Formula, Symmetry, System, Functional, Remark, Result
Y2TeS2, P-3m1, -, r2SCAN+rVV10, -, CBM effective mass 0.65 m₀
La2ZnPdO6, P2_1/c, point defect Zn_{La}, r2SCAN with HSE06 band edges, -, "spectral width of the emission at T = 300 K (e⁻ capture, initial q = 0) 0.44 eV"
a-Fe67B21W12, -, -, DFT (r2SCAN), a learned potential made the glass; this method failed its lab check, vibrational thermal conductivity at 300 K 0.69 W/(m K)
Cs2NaScCl6 double perovskite, Fm-3m, under biaxial strain of +2% in the (001) plane, rSCAN, -, volume per atom 29.5 A^3/atom
L10 VPt, -, under uniaxial strain of -2% in the [001] direction, DFT-PBEsol, -, electronic density of states near the Fermi level (within about 0.2 eV) 0.734 states/eV per atom; ⟨vF⟩ 4.272 10⁵ m/s; strain energy 7.227 meV per atom; applied uniaxial stress (σ > 0 for tension) -7.647 GPa
melt-quenched amorphous La0.48Hf0.25Al0.17Mg0.1O0.977N0.399, -, -, r2SCAN with HSE06's shift, a learned potential made the glass, calculated Tauc-plot optical bandgap 3.602 eV; n (λ = 633 nm) 2.187
CaBi2O6, P4_2/mnm, n-type conduction, HSE06+SOC, -, "Seebeck coefficient (1e+18 cm⁻³ doping, 300 K) -328 μV/K; Seebeck coefficient (1e+19 cm⁻³ doping, 300 K) -147 μV/K; Seebeck coefficient (1e+20 cm⁻³ doping, 300 K) -41 μV/K"
zincblende CdTe, -, "Sn_{i} migration, q = +2", hybrid DFT (HSE06), this method missed its lab check, migration barrier in all three dimensions 0.90 eV
Sc3Hf3MnSb2, P-62m, -, r2SCAN+SOC, -, magnetocrystalline anisotropy energy per unit volume 0.88 MJ/m³; spin magnetisation 0.14 T
Al2O3, R-3, -, DFT (r2SCAN), -, CBM effective mass 0.41 m₀
Ca2Zn4AlGe3, P-4m2, -, DFT (r2SCAN), -, absorption cross section per unit volume of a small sphere in water from 400 to 700 nm 9.3 μm²/μm³; absorption cross section per unit volume of a small sphere in water from 700 to 1350 nm 7.1 μm²/μm³
CsBaZnF6, Imma, -, DFT (r2SCAN), -, principal EFG component Vzz at the Cs site -11.7 ×10²¹ V/m²; η of the EFG at Cs 0.46; abs(CQ) for Cs 0.969 MHz; Cs NQR frequency ν_NQR (highest line) 0.203 MHz; principal EFG component Vzz at the Ba site -12.1 ×10²¹ V/m²; η of the EFG at Ba 0.09
Rb3Pm2TmTe6, C2/m, -, r2SCAN+rVV10, -, closest Tm–Te contact distance 3.07 Å; closest Pm–Te contact distance 3.16 Å; closest Rb–Te contact distance 3.59 Å
KTlAgCl3, P21/m, -, r2SCAN+rVV10, -, ΔEf -1.35 eV per atom
Dy4O4(BO3)Cl, P21/c, -, hybrid DFT (HSE06), 4f levels left out, calculated direct gap Eg^dir 6.44 eV
Tl5Te2Br, I4/mcm, -, r2SCAN+rVV10, -, shear modulus μ 13.0 GPa; E-modulus 33.4 GPa; lateral contraction ratio ν 0.28; calculated density 8.59 g cm⁻³; bulk modulus (K) 25.4 GPa; universal anisotropy index (5G_V/GR + KV/KR − 6) 0.05
CaMn2O6, C2/m, -, r2SCAN+U and HSE06, -, strongest IR peak position 498 cm^-1; intensity of the strongest infrared line 2945 km/mol; total infrared intensity 6983 km/mol; max. polar LO freq. 774 cm^-1
AgZnIrF6, P-31c, -, DFT (r2SCAN), -, ΔEf -1.79 eV per atom
ZrFeAs, I4/mmm, -, DFT (r2SCAN), -, DOS at the Fermi level 0.38 per eV per atom
Ag6GeO4(SO4), I4_1/amd, "(1 1 2) slab, Ag termination above O", DFT (r2SCAN), -, vertical relaxation of surface silver (negative towards the centre of the slab) -0.49 Å
InGa3P2As2, R3m, -, WC, -, volume per atom 23.2 A^3/atom
PtTaNbS4Se2, Cm, -, optB86b-vdW, -, electronic density of states near the Fermi level (within about 0.4 eV) 0.165 states/eV per atom
TlMoCl5, P-1, -, hybrid DFT (HSE06), -, size of the largest magnetic moment inside any molybdenum atomic sphere 1.37 μB
(1 1 0)-oriented Nb2VAu surface, P4/mmm, 11.4 Å thick layer, hybrid DFT (HSE06), doubtful, electronic density of states near the Fermi level (within about 0.2 eV) 0.627 states/eV per atom
Zr6RhZn, R-3, -, DFT (r2SCAN), -, ⟨V_Bader⟩(Zr) 18.9 Å3; ⟨V_Bader⟩(Rh) 27.7 Å3; ⟨V_Bader⟩(Zn) 23.1 Å3
Co2GaGe, Fm-3m, -, DFT-PBEsol, -, electronic density of states near the Fermi level (within about 0.4 eV) 0.537 states/eV per atom; electron spin polarization in an energy window around EF 11.03 %; largest atomic spin magnetic moment 0.620 μB
BaLaZn2Ge2, P-3m1, -, SevenNet-l3i5 (machine-learned potential), -, volume per atom 25.7 A^3/atom
MgAgCl3, P2_1/m, -, DFT-PBEsol, -, lowest q = 0 optical phonon frequency ν_opt (minus sign if imaginary) 19.26 cm^-1
ZnGa2SiAs4, I-42m, -2% biaxial strain in the (100) plane, OFR2, -, strain energy 7.767 meV per atom; average in-plane stress (tensile positive) -2.672 GPa
MnSb2F8, C2/m, -, r2SCAN+U+rVV10, -, F 2p electron count per atom (filled states) 5.6; band center ε_2p − E_VBM of occupied F states -4.44 eV
La5B3O13, P63/m, -, DFT (r2SCAN), -, La-5d N(EF) per eV per La atom 0.062; La-4f N(EF) per eV per La atom 0.052; B-2p N(EF) per eV per B atom 0.003; O-2p N(EF) per eV per O atom 0.76
ordered In0.5Al0.5Se, Cc, -, DFT-PBEsol, doubtful, static relative permittivity 25.3